- SbAs5S3Se6 (space group Cm): rev-vdW-DF2 volume of the conventional unit cell 689.8 Å³, number of formula units Z 2
- Zn3CdSSe3 (space group R3m): r2SCAN volume of the conventional unit cell (hexagonal axes) 459.4 Å³, number of atoms in the cell 24, volume per atom 19.14 Å³
- Pd₂AgAl (space group P4/mmm): LDA volume of the conventional unit cell 57.24 Å³, number of atoms in the cell 4, volume per atom 14.31 Å³
- Ni₃Zn₃Si (space group R-3m): PBEsol volume of the conventional unit cell (hexagonal axes) 262.2 Å³, number of atoms in the cell 21
- Pt3Ni2Cu (space group P4/mmm): LDA (remark: doubtful) volume of the conventional unit cell 76.19 Å³, number of formula units Z 1, volume per atom 12.70 Å³
- AcCoSi (space group P2₁3): r2SCAN volume of the conventional unit cell (Z = 4) 253.2 Å³
- MnFePdNi (space group P3m1): PBEsol (remark: doubtful) volume of the conventional unit cell 46.25 Å³, number of formula units Z 1, volume per atom 11.56 Å³
- Ta₅Ga₃ (space group P6₃/mcm): r2SCAN volume of the conventional unit cell 268.6 Å³, number of formula units Z 2
- ordered W₀.₅Mo₁.₅N (space group Imm2): LDA volume of the conventional unit cell 141.0 Å³, number of atoms in the cell 12
- Re₂Cr (space group P-3m1): MACE-MPA-0 (machine-learned potential) volume of the conventional unit cell 42.71 Å³, number of atoms in the cell 3
- PtNiSi₄ (space group R-3m): PBE volume of the conventional unit cell (hexagonal axes) 273.9 Å³, number of formula units Z 3
- Cd₂CoSn (space group P6₃/mmc): HSE06 volume of the conventional unit cell (Z = 2) 149.0 Å³, volume per atom 18.63 Å³
- Mg₃Hg₃Se₅Te (space group C2/m): PBEsol volume of the conventional unit cell 544.9 Å³, number of formula units Z 2
- Pb₄OSe₃ (space group Pmmn): r2SCAN+rVV10 volume of the conventional unit cell 435.5 Å³, number of atoms in the cell 16, volume per atom 27.22 Å³
- Sc₄Pd₅Pt₄ (space group I4/m): r2SCAN volume of the conventional unit cell (26 atoms) 422.8 Å³, volume per atom 16.26 Å³
- CaCo2As2 (space group I4/mmm): PET-OMat-S (machine-learned potential) volume of the conventional unit cell 165.1 Å³, number of formula units Z 2, volume per atom 16.51 Å³